Computed values

TiTaC₂ (Pmmn); r²SCAN+SOC; unit cell volume (8 atoms): 85.13 Å³; volume per atom: 10.64 Å³
ReW₂Ta₄B₂ (Cmmm); r²SCAN; unit cell volume: 254.3 Å³; number of atoms in the cell: 18; volume per atom: 14.13 Å³
CdZnSb4 (F222); r²SCAN+rVV10; unit cell volume: 703.0 Å³; number of formula units Z: 4
ordered Cs₂Sr₀.₅Ca₀.₅MgBi₂ (Fmm2); GGA-PBEsol; unit cell volume (48 atoms): 1990 Å³